{"compound": "N7ScSi4Sr", "space_group": "P63mc", "method": "DFT (r2SCAN)", "electron Fröhlich coupling constant": 1.99, "stabilisation energy of the electron polaron [meV]": 148, "hole Fröhlich parameter α_h": 3.02, "h⁺ polaron binding energy [meV]": 227, "average LO phonon energy [meV]": 72}
{"compound": "hexagonal BaCl2", "method": "r2SCAN+rVV10 and r2SCAN", "electron Fröhlich coupling constant": 4.09, "stabilisation energy of the electron polaron [meV]": 101, "e⁻ polaron eff. mass [m0]": 1.6, "hole Fröhlich parameter α_h": 8.90, "average LO phonon energy [meV]": 23}
{"compound": "inverse spinel O4SnZn2", "space_group": "Imma", "method": "DFT (r2SCAN)", "electron Fröhlich coupling constant": 1.09, "stabilisation energy of the electron polaron [meV]": 75, "e⁻ polaron eff. mass [m0]": 0.30, "hole Fröhlich parameter α_h": 3.86, "h⁺ polaron binding energy [meV]": 277, "average LO phonon energy [meV]": 67}
{"compound": "F6MgSnZn", "space_group": "P312", "method": "DFT (r2SCAN)", "electron Fröhlich coupling constant": 4.62, "stabilisation energy of the electron polaron [meV]": 220, "e⁻ polaron eff. mass [m0]": 2.0, "hole Fröhlich parameter α_h": 6.47, "average LO phonon energy [meV]": 44}
{"compound": "C2H2N8O3Pb", "space_group": "C2/c", "method": "r2SCAN+rVV10 and r2SCAN", "electron Fröhlich coupling constant": 7.67, "hole Fröhlich parameter α_h": 11.2, "average LO phonon energy [meV]": 22}
{"compound": "LiO2Sc", "space_group": "I41/amd", "method": "DFT (r2SCAN)", "electron Fröhlich coupling constant": 2.51, "stabilisation energy of the electron polaron [meV]": 207, "e⁻ polaron eff. mass [m0]": 1.3, "average LO phonon energy [meV]": 81}
{"compound": "K2Mo3O10", "space_group": "C2/c", "method": "DFT (r2SCAN)", "electron Fröhlich coupling constant": 17.0, "hole Fröhlich parameter α_h": 11.1, "average LO phonon energy [meV]": 40}
{"compound": "olivine Cl4Li2Zn", "method": "DFT (r2SCAN)", "electron Fröhlich coupling constant": 3.22, "stabilisation energy of the electron polaron [meV]": 133, "e⁻ polaron eff. mass [m0]": 1.1, "hole Fröhlich parameter α_h": 7.37, "average LO phonon energy [meV]": 40}
{"compound": "GeSe3Si", "space_group": "C2/m", "method": "r2SCAN+rVV10 and r2SCAN", "electron Fröhlich coupling constant": 0.550, "stabilisation energy of the electron polaron [meV]": 16, "e⁻ polaron eff. mass [m0]": 0.41, "hole Fröhlich parameter α_h": 0.899, "h⁺ polaron binding energy [meV]": 27, "m_pol (holes) [m0]": 1.0}
{"compound": "spinel-type Al2HgSe4", "method": "DFT (r2SCAN)", "electron Fröhlich coupling constant": 0.326, "stabilisation energy of the electron polaron [meV]": 8.9, "e⁻ polaron eff. mass [m0]": 0.072, "average LO phonon energy [meV]": 27}
{"compound": "Na5Pr4Ge4O16F", "space_group": "I-4", "method": "DFT (r2SCAN)", "electron Fröhlich coupling constant": 2.82, "stabilisation energy of the electron polaron [meV]": 144, "e⁻ polaron eff. mass [m0]": 0.83, "average LO phonon energy [meV]": 49}
{"compound": "low-temperature argyrodite AsILi6S5", "method": "DFT (r2SCAN)", "electron Fröhlich coupling constant": 1.37, "stabilisation energy of the electron polaron [meV]": 54, "e⁻ polaron eff. mass [m0]": 0.43, "hole Fröhlich parameter α_h": 2.88, "h⁺ polaron binding energy [meV]": 116, "m_pol (holes) [m0]": 3.0}